Simulation summary

## Ba3BiO5 (space group #31)
r2SCAN+rVV10 results
ρ: 6.93 g/cm3
energy relative to competing phases: 17 meV/atom
cohesive energy per atom: 5.01 eV atom⁻¹

## Sr2MnWO6 (space group #14)
HSE results
ion-clamped dielectric constant: 4.28
refractive index: 2.07
Δn: 0.007
optical reflectivity at photon energies below E_g: 0.121
α_e: 16.2 Å³ per formula unit

## Tb3Pd3Ga8 (space group #63)
r²SCAN results
bulk elastic modulus: 102 GPa

## SrRh3Si7 (space group R-3c)
r²SCAN results
Rh–Si nearest-neighbor distance: 2.44 angstrom
Sr–Rh nearest-neighbor distance: 3.10 angstrom

## C6H12N2O3 (space group #2)
r2SCAN+rVV10 results
C 2p PDOS per atom integrated over occupied states: 2.6
barycentre of the filled part of the C 2p band referenced to the valence band edge E_v: -4.86 eV
H 1s PDOS per atom integrated over occupied states: 0.6
barycentre of the filled part of the H 1s band referenced to the valence band edge E_v: -5.34 eV
O 2p PDOS per atom integrated over occupied states: 4.8
barycentre of the filled part of the O 2p band referenced to the valence band edge E_v: -3.03 eV

## SrMgSi2 (space group Pnma), (001) surface, ending in Mg over Si
r²SCAN results
electron work function: 3.6 eV

## Cu2CoSe4 (space group #12)
r²SCAN results
mean atomic volume: 17 Å³ per atom

## Ca3Al2As4 (space group #15)
r²SCAN results
Frohlich constant for electrons: 1.68
polaronic binding energy of a conduction electron: 47 meV
Frohlich coupling strength for holes: 0.804
polaron binding energy E_p (holes): 22 meV
m_pol (holes): 0.37 m_e
⟨ħω_LO⟩: 27 meV

## SrSc2F8 (space group #12)
r²SCAN results
Sc–F nearest-neighbor distance: 2.11 angstrom
Sr–F nearest-neighbor distance: 2.54 angstrom

## SrPtSi (space group P213), (100) surface
r²SCAN results
surface formation energy: 1.3 J/m^2

## CuAlHfS4 (space group #74)
r²SCAN results
atomization energy per atom with SOC: 4.89 eV atom⁻¹

## Li2SnF6 (space group #136)
r²SCAN results
static dielectric constant κ: 6

## VCoIrZn (space group #216)
r²SCAN results
bare intraband plasma frequency ħω_p: 2.42 eV
energy of the lowest-lying plasmon: 15.85 eV
solar-weighted absorptance of an optically thick sample: 42 %
VLT (10 nm film): 9 %
interband ε_2 averaged over 800–2500 nm: 32

## Mn2N (space group #63)
r²SCAN results
Mn 3d PDOS per atom integrated over occupied states: 5.4
centre of gravity of the occupied Mn 3d states with respect to the Fermi energy: -3.35 eV
N 2p PDOS per atom integrated over occupied states: 4.4
centre of gravity of the occupied N 2p states with respect to the Fermi energy: -4.85 eV

## Ba3Mg4Pd4 (space group Immm)
r²SCAN results
average Bader charge of Ba: 1.12 e
average Bader charge of Mg: 1.30 e
average Bader charge of Pd: -2.14 e

## GdV2O4 (space group #70), (22-1) face
r2SCAN+U+rVV10 results
remark: may be polar
surface formation energy: 1.9 J/m^2